| compound | space group | functional | result |
|---|---|---|---|
| Li<sub>2</sub>In<sub>3</sub>Ge<sub>3</sub> | I-4m2 | PBEsol | unit cell volume (Z = 2) 363.2 Å³; volume per atom 22.70 Å³ |
| L12 VCo<sub>3</sub> | - | r2SCAN | unit cell volume (4 atoms) 43.32 Å³; volume per atom 10.83 Å³ |